Co2TiSnO6 (R3) by DFT-PBEsol -> unit cell volume (hexagonal axes) 317.0 Å³, number of atoms in the cell 30, volume per atom 10.57 Å³